According to DFT (r2SCAN), La4Co2Ag5 (P2/m) has an occupation n_4d per Ag atom of 9.8 and an occupied Ag 4d band center relative to the Fermi level of -5.15 eV.

At the r2SCAN with HSE06 band edges level, a Pb vacancy defect in orthorhombic intermetallic Ca₂Pb (Pnma, No. 62) shows an unpaired electron count at charge +1 of 1 and an unpaired electron count at charge 0 of 2.

According to DFT (r2SCAN), cubic intermetallic NdMgCu₄ (F4̄3m, No. 216) has an occupation n_5d per Nd atom of 3.0, an occupied Nd 5d band center relative to the Fermi level of -2.57 eV, an occupation n_3d per Cu atom of 9.8 and an occupied Cu 3d band center relative to the Fermi level of -3.12 eV.

According to r2SCAN+rVV10, C30H48O2 (P-1) has a conduction-band effective mass at 2° from the a axis of 5.5 mₑ and an electron effective mass in a direction tilted 18 degrees from the c axis of 28 mₑ.

According to DFT (r2SCAN), tetragonal intermetallic BaCuGa₃ (I4mm, No. 107) has a shortest Cu–Ga bond length of 2.54 angstrom and a shortest Ba–Ga bond length of 3.35 angstrom.

At the DFT (r2SCAN) level, monoclinic intermetallic Ca₂Pt₂GaSn₃ (Cm, No. 8) shows a B0 of 71 GPa.

According to DFT (r2SCAN), diffusion of the Zn_{Ta}-Vac_{Ta} complex in bcc Ta (Im3̄m, No. 229) has a 3D migration energy barrier Em of 0.95 eV, a highest saddle-point energy for solute jumps of 0.87 eV, an Ea for diffusion of 3.64 eV, an energy required to form a vacancy of 3.05 eV and an impurity-vacancy binding energy (positive for attraction) of 0.35 eV.

According to DFT (r2SCAN), rhombohedral intermetallic Sc₄Co₂Ag (R3̄m, No. 166) has an intraband plasma frequency of 3.00 eV, a vF,rms of 3.26 ×10⁵ m/s, a λ × ρ0 of 18.8 ×10⁻¹⁶ Ω m², a lowest plasma frequency ωp of 2.79 eV, a max. plasma freq. of 3.11 eV and a ρλ product along the best axis of 17.5 ×10⁻¹⁶ Ω m².

At the DFT (r2SCAN) level, tetragonal intermetallic Y₅NiRh₄ (P4/mmm, No. 123) shows a bandwidth of hyperbolic dispersion of 0.00 eV and a ⟨ε2^inter⟩ (800–2500 nm) of 32.

According to vdW-DF-cx, monoclinic In₃GaTeSe₂S (Cm, No. 8) (Cm-ordered, unlike-pair fraction 50%) (remark: doubtful: it includes the strain energy of another functional's geometry) has an energy per atom referenced to the Pm atomic arrangement of 5.034 meV/atom.

According to r2SCAN+U, monoclinic AgFe(SeO₄)₂ (C2/m, No. 12) has a magnetic moment of 0.0 Bohr magnetons per atom.

At the DFT (r2SCAN) level, Na2MnTi2Se6 (C2/m) shows a valence-band effective DOS at 300 K of 4.6e+19 per cm³, an energy offset ΔE to the next same-spin valence band of 0.35 eV and an energy offset to the valence-band maximum of the other spin channel of 0.36 eV.

At the N12 level, rhombohedral KZn₂BO₃Cl₂ (R32, No. 155) shows a lowest optical-branch frequency at the BZ center (negative for an imaginary mode) of 47.80 cm-1, an average ε∞ of 2.357, a long-wavelength refractive index n∞ averaged over polarisation directions of 1.535 and an optical birefringence (extraordinary minus ordinary) of -0.003.

According to MACE-MPA-0 (machine-learned potential), MgLa2PbO6 (R-3) has a c11 of 162.4 GPa, a c12 of 185.3 GPa, a c13 of 65.95 GPa, a c33 of 174.5 GPa and a c44 of 2.03 GPa.

According to DFT (r2SCAN), tetragonal yttrium zirconium phosphide (Y₂ZrP₃) (I4/mmm, No. 139) (+0.5% isotropic strain within the (001) plane) has a lowest optical-branch frequency at the BZ center (negative for an imaginary mode) of 106.2 cm-1.

According to DFT (r2SCAN), cubic calcium iridium germanide (Ca₃Ir₄Ge₁₃) (Pm3̄n, No. 223) has an occupation n_5d per Ir atom of 8.1, an occupied Ir 5d band center relative to the Fermi level of -3.52 eV, an occupation n_4s per Ge atom of 1.5, an occupied Ge 4s band center relative to the Fermi level of -8.61 eV, an occupation n_4p per Ge atom of 2.7 and an occupied Ge 4p band center relative to the Fermi level of -3.67 eV.

At the DFT (PBEsol) level, rhombohedral zirconium gallium carbide (Zr₂GaC) (R3̄m, No. 166) shows a near-Fermi-level density of states (DOS, window half-width ≈ 0.2 eV) of 0.346 states/eV per atom, an avg. Fermi velocity vF of 5.055 10⁵ m/s, a modulus of rigidity (Hill average) of 82.80 GPa, a Hill-averaged Young's modulus of 206.3 GPa, an intraband plasma frequency ωp (isotropic average) of 4.084 eV and a Drude plasma frequency for light polarized in the basal plane of 4.634 eV.

According to r2SCAN+U, rhombohedral BaCo(AsO₄)₂ (R3̄, No. 148) has an energy offset ΔE to the next same-spin valence band of 0.00 eV.

At the r2SCAN+rVV10 level, orthorhombic potassium uranium selenide (KUSe₃) (Pnma, No. 62) shows a volume of 30 A^3/atom.

At the PBEsol+SOC level, hexagonal scandium platinum aluminum germanide (Sc₃PtAl₃Ge₂) (P6̄2m, No. 189) shows an a-axis plasma energy of 3.2 eV and a c-axis plasma frequency of 2.6 eV.

According to HSE06+SOC, mobile electrons in anhydrite (CaSO₄) (Cmcm, No. 63) has a thermopower at 900 K for a doping level of 1e+18 cm⁻³ of -553 μV/K, a thermopower at 900 K for a doping level of 1e+19 cm⁻³ of -356 μV/K and a thermopower at 900 K for a doping level of 1e+20 cm⁻³ of -172 μV/K.

At the DFT (r2SCAN) level, cubic lanthanum nickel telluride (La₁₂Ni₆Te) (Im3̄, No. 204) shows an absorption cross section per unit volume of a small sphere in water from 400 to 700 nm of 19 μm²/μm³ and an absorption cross section per unit volume of a small sphere in water from 700 to 1350 nm of 5.5 μm²/μm³.

At the hybrid DFT (HSE06) level, an Y–Ca defect pair (Y_{Hf}–Ca_{Hf}) in baddeleyite-type HfO₂ (remark: the host may rearrange around Ca_Hf–Y_Hf(0); the host may rearrange around Ca_Hf–Y_Hf(-1)) shows a trap level Et − Ev (-/0) of 0.78 eV and a trap depth Ec − Et (-/0) of 4.90 eV.

At the DFT (r2SCAN) level, tetragonal intermetallic ReRh₂Pt₂ (I4/mmm, No. 139) shows an absorption cross section per unit volume of a small sphere in water from 400 to 700 nm of 8.5 μm²/μm³ and an absorption cross section per unit volume of a small sphere in water from 700 to 1350 nm of 2.1 μm²/μm³.